First-principles data

WC-type niobium nitride
functional: DFT (PBEsol)
volume of the unit cell: 21.28 Å³
number of formula units Z: 1

cadmium gallium selenide (CdGa2Se4) in P-42m
functional: DFT-LDA
conventional cell volume: 172.4 Å³
number of atoms in the cell: 7

MoSnSe4 in Imma
functional: r2SCAN meta-GGA
volume of the unit cell: 618.7 Å³
number of atoms in the cell: 24

Y3Pd3Si2Ge in P-62m
functional: r2SCAN meta-GGA
unit cell volume: 169.4 Å³
number of formula units Z: 1

ordered Al2Se0.5S1.5Te in Cm
functional: MS0
unit cell volume (20 atoms): 538.1 Å³
volume per atom: 26.91 Å³

(C4H8O2)(C2Cl2) in C2/m
functional: r²SCAN+D4
conventional cell volume (Z = 2): 409.3 Å³
volume per atom: 11.37 Å³

LaBiAl2O6 in P-3m1
functional: DFT (PBEsol)
unit cell volume: 131.0 Å³
number of formula units Z: 1

Sr2Ni2Zn3 in C2/m
functional: r2SCAN meta-GGA
volume of the conventional unit cell: 279.2 Å³
number of atoms in the cell: 14

yttrium metaborate (YB3O6) in Ibam
functional: r2SCAN meta-GGA
unit cell volume: 391.6 Å³
number of formula units Z: 4

MnAl2 in I4/mmm
functional: r2SCAN meta-GGA
cell volume (6 atoms): 84.78 Å³

Ti3NbC2N2 in R3m
functional: r2SCAN meta-GGA
unit cell volume (hexagonal axes, Z = 3): 242.9 Å³

cubic indium nitride
functional: DFT (PBE)
volume of the unit cell (Z = 4): 129.0 Å³

chalcopyrite silver indium selenide
functional: DFT-LDA
unit cell volume: 426.9 Å³
number of atoms in the cell: 16
volume per atom: 26.68 Å³

rock-salt ZrB in Fm-3m
functional: MACE-MPA-0 (machine-learned potential)
cell volume V: 119.1 Å³
number of formula units Z: 4

TiNbO4 in P21
functional: DFT (PBE)
cell volume V (Z = 2): 140.4 Å³

SrCaMg4N4 in P-3m1
functional: HSE06 hybrid DFT
unit cell volume: 136.4 Å³
number of formula units Z: 1

Na2Au2TeSe in P4mm
functional: r2SCAN meta-GGA
unit cell volume: 139.8 Å³
number of formula units Z: 1

Ga3PAs2 in Cmc21
functional: HSE06 hybrid DFT
volume of the unit cell: 529.3 Å³
number of formula units Z: 4
volume per atom: 22.05 Å³

Y2NiIn8 in P4/mmm
functional: r2SCAN meta-GGA
volume of the unit cell: 253.4 Å³
number of formula units Z: 1

Pt2PdNiSi4 in Pm
functional: DFT (PBEsol)
unit cell volume (8 atoms): 112.5 Å³

MgSc2Pd3 in P4/mmm
functional: r²SCAN+D3(BJ)
unit cell volume: 101.2 Å³
number of formula units Z: 1
volume per atom: 16.86 Å³

Hf2Zr3NbN6 in P-6m2
functional: PET-OMAD-S (machine-learned potential)
volume of the unit cell (12 atoms): 136.5 Å³

InGaAlP3 in P3m1
functional: PET-MAD-S 1.6 (machine-learned potential)
volume of the conventional unit cell (Z = 2): 265.5 Å³
volume per atom: 22.12 Å³

CaAc2NpO6 in P21/c
functional: r²SCAN+U
volume of the unit cell: 328.6 Å³
number of atoms in the cell: 20
volume per atom: 16.43 Å³